First-principles data

monoclinic Nb4Ta19CrS16 (#6), double counting: fixed, bands: pbesol, kelvin: 600 by PBEsol+DMFT at 600 K with a fixed double counting → magnetic-ion share of the DMFT DOS at the gap edge where that share is smaller (0 if gapless or if a wide band sets the gap) 0.00 %